{"formula": "ZnLi2SiTe4", "sg": "I-42m, #121", "xc": "r2SCANh", "volume of the conventional unit cell (Z = 2) [Å³]": 460.7, "volume per atom [Å³]": 28.79}
{"formula": "InCr2As3", "sg": "P1, #1", "xc": "r2SCAN+rVV10", "volume of the conventional unit cell [Å³]": 490.6, "number of atoms in the cell": 24}
{"formula": "AgIr2Sc3", "sg": "P4/mmm, #123", "xc": "MS-PBEl", "volume of the conventional unit cell [Å³]": 107.0, "number of formula units Z": 1, "volume per atom [Å³]": 17.84}
{"formula": "AuPtRh2Sc4", "sg": "R-3m, #166", "xc": "r²SCAN", "volume of the conventional unit cell (hexagonal axes) [Å³]": 421.9, "number of formula units Z": 3, "volume per atom [Å³]": 17.58}
{"formula": "BiAg2Th5", "sg": "I4/mcm, #140", "xc": "r²SCAN", "volume of the conventional unit cell (Z = 4) [Å³]": 940.8, "volume per atom [Å³]": 29.40}
{"formula": "LaBaGe2", "sg": "Cmcm, #63", "xc": "PBEsol", "volume of the conventional unit cell (Z = 4) [Å³]": 462.7}
{"formula": "VMn2Al", "sg": "P42/mmc", "xc": "PBE", "remark": "doubtful", "volume of the conventional unit cell (Z = 4) [Å³]": 197.1, "volume per atom [Å³]": 12.32}
{"formula": "SnBi2Te2", "sg": "R-3m, #166", "xc": "r²SCAN", "volume of the conventional unit cell (hexagonal axes) [Å³]": 503.0, "number of atoms in the cell": 15}
{"formula": "BaLi4As2", "sg": "R-3m, #166", "xc": "r²SCAN", "volume of the conventional unit cell (hexagonal axes, Z = 3) [Å³]": 431.6}
{"formula": "AlB5N5P", "sg": "P-6m2", "xc": "rev-vdW-DF2", "volume of the conventional unit cell (Z = 1) [Å³]": 147.4}
{"formula": "CuAl3", "sg": "Pm-3m, #221", "xc": "r²SCAN", "volume of the conventional unit cell [Å³]": 58.77, "number of atoms in the cell": 4, "volume per atom [Å³]": 14.69}
{"formula": "Nb2Ta2AsP3", "sg": "Pmm2, #25", "xc": "PBEsol", "volume of the conventional unit cell [Å³]": 127.1, "number of atoms in the cell": 8}
{"formula": "CsSeH", "sg": "I4/m, #87", "xc": "r²SCAN", "volume of the conventional unit cell [Å³]": 694.8, "number of atoms in the cell": 24}
{"formula": "HgK2O2", "sg": "I4/mmm, #139", "xc": "r²SCAN", "volume of the conventional unit cell [Å³]": 212.1, "number of formula units Z": 2}
{"formula": "Ba3PtO4", "sg": "I4/mmm", "xc": "HSE06", "volume of the conventional unit cell [Å³]": 289.9, "number of formula units Z": 2}
{"formula": "Ge3Sn", "sg": "P3m1, #156", "xc": "GFN1-xTB (tight binding)", "volume of the conventional unit cell [Å³]": 104.5, "number of formula units Z": 1}